Calculated properties

Within PBE, Cl2 Ni1 O2 Sr2 (#139) is found to have a net moment of 0.89 μB/formula unit.
Br5 Li1 Pu1 (#15) was studied in r²SCAN+U, where its net moment equals 4.00 μB/formula unit.
Li1 N1 Zn1 (#62) was studied in r²SCAN+rVV10, where its net moment equals 0.00 μB/formula unit.
Within r²SCAN, Mg2 O4 Sn1 (#160) is found to have a net moment of 0.00 μB/formula unit.
Fe2 I1 Li1 O6 (#162) was studied in PBE+U, where its net moment equals 0.00 μB/formula unit.
Within r²SCAN+rVV10, Ga1 In3 O6 (#206) is found to have a net moment of 0.00 μB/formula unit.
Within PBEsol+SOC, Ti5Co4Al (P4/mmm) (remark: doubtful) is found to have a net moment of 2.14 μB/formula unit.
CsVMo2O8 (P-3m1) was studied in r²SCAN+U, where its net moment equals 0.00 μB/formula unit.
N6 P2 Si1 Ti1 (#15) was studied in r²SCAN, where its net moment equals 0.00 μB/formula unit.
B2 Ni1 Sc1 (#63) was studied in r²SCAN, where its net moment equals 0.00 μB/formula unit.
tetragonal Mo5Si3 (I4/mcm) was studied in r²SCAN+rVV10, where its net moment equals 0.00 μB/formula unit.
Ni15Zn12Al2As2 (R-3m) was studied in r²SCAN (remark: the magnetic order is undecided), where its net moment equals 1.93 μB/formula unit.